Computed values

Q: What does PBEsol give for Cr2Rh [Fd-3m]?
A: The density of states N(E) averaged over approximately E_F ± 0.2 eV is 0.795 states/eV per atom, the VRH shear modulus G is 123.8 GPa, the isotropic Young's modulus in the Voigt–Reuss–Hill (VRH) scheme is 323.3 GPa, the C11 is 423.2 GPa, the C12 is 203.4 GPa and the C44 is 134.1 GPa.

Q: What does r2SCAN give for amorphous Ge38S47Te15 (remark: a learned potential made the glass)?
A: The total dielectric constant (electronic + ionic) is 11.696.

Q: What does r2SCAN give for V15Au intermetallic [Pmmm, no. 47]?
A: The atomic volume is 13.6 Å³ per atom.

Q: What does r2SCAN give for Ti2BiSb3 [Fmm2]?
A: The heat of formation is -0.34 eV atom⁻¹.

Q: What does r2SCAN with spin–orbit coupling give for SrIn2SnO6 (strontium indium tin oxide) [R3, no. 146]?
A: The r²SCAN bandgap including SOC is 2.06 eV.

Q: What does r2SCAN+rVV10 give for the (121) surface of AgPbF3 (silver lead fluoride) [Pnma, no. 62] (remark: perhaps lowered by a distortion)?
A: The specific surface energy is 0.26 J m-2.

Q: What does r2SCAN give for MgZrPdCu intermetallic [F-43m, no. 216]?
A: The wavelength of the dip in reflectivity is 410 nm and the reflectivity at the dip wavelength is 37 %.

Q: What does r2SCAN+rVV10 give for LaBi2Cu2O4Se2 [I4/mmm, no. 139]?
A: The electric field gradient V_zz at La is -13.8 ×10²¹ V/m², the La-site field-gradient asymmetry parameter is 0.00, the La quadrupolar coupling constant C_Q (absolute value) is 68.9 MHz, the highest zero-field quadrupole resonance frequency of the La nuclei is 14.8 MHz, the electric field gradient V_zz at Bi is -19.9 ×10²¹ V/m² and the Bi-site field-gradient asymmetry parameter is 0.00.

Q: What does r2SCAN give for CaRuIrB2 (calcium ruthenium iridium boride) [I-4m2, no. 119]?
A: The occupation n_4d per Ru atom is 7.4, the ruthenium 4d band centre (filled states only, Fermi level at zero) is -2.96 eV, the occupation n_5d per Ir atom is 7.9, the iridium 5d band centre (filled states only, Fermi level at zero) is -3.84 eV, the occupation n_2p per B atom is 2.4 and the boron 2p band centre (filled states only, Fermi level at zero) is -4.06 eV.

Task: estimate the r2SCAN+rVV10 result for Cu4ZrTe4 (copper zirconium telluride) [I-42m, no. 121].
Answer: mean Bader charge on copper atoms 0.14 e, mean Bader charge on zirconium atoms 1.62 e and mean Bader charge on tellurium atoms -0.54 e

Q: What does PET-MAD-S 1.6 (machine-learned potential) give for V3C2 (vanadium carbide) [P4/mbm, no. 127]?
A: The C44 is 153.7 GPa, the highest Gamma-point phonon wavenumber of the calculated cell is 633.4 cm-1, the ν_VRH is 0.201, the polycrystalline P-wave velocity is 8.744 km s⁻¹, the transverse wave speed c_T in a polycrystalline solid is 5.351 km s⁻¹ and the Debye characteristic temperature from elastic data is 841.1 K.

Task: estimate the HSE06 result for Na3AlP3O9N [P213, no. 198].
Answer: theoretical band gap 6.92 eV

Q: What does r2SCAN give for LaCuO3 (lanthanum copper oxide) [Pnma, no. 62]?
A: The electric field gradient V_zz at La is -6.95 ×10²¹ V/m², the La-site field-gradient asymmetry parameter is 0.72, the La quadrupolar coupling constant C_Q (absolute value) is 34.6 MHz, the highest zero-field quadrupole resonance frequency of the La nuclei is 7.01 MHz, the electric field gradient V_zz at Cu is -0.26 ×10²¹ V/m² and the Cu-site field-gradient asymmetry parameter is 0.68.

Task: estimate the r2SCAN result for Pr4N2Se3 [C2/c].
Answer: 44 component of the elastic stiffness tensor in Voigt notation 31.6 GPa, 55 component of the elastic stiffness tensor in Voigt notation 39.2 GPa, 66 component of the elastic stiffness tensor in Voigt notation 34.2 GPa, 15 component of the elastic stiffness tensor in Voigt notation -3.5 GPa, 25 component of the elastic stiffness tensor in Voigt notation 12.2 GPa and 35 component of the elastic stiffness tensor in Voigt notation 10.8 GPa

Q: What does r2SCAN+rVV10 give for K2Cu2SeS [Amm2, no. 38]?
A: The mean Bader charge on potassium atoms is 0.81 e, the mean Bader charge on copper atoms is 0.19 e, the mean Bader charge on selenium atoms is -0.97 e and the mean Bader charge on sulfur atoms is -1.04 e.

Q: What does r2SCAN+rVV10 give for NaSrP (sodium strontium phosphide) [P-62m, no. 189] (at a temperature of 300 K)?
A: The κ_L,a is 3.0 W/(m·K), the phonon thermal conductivity along b is 3.0 W/(m·K) and the κ_ph ∥ c is 3.8 W/(m·K).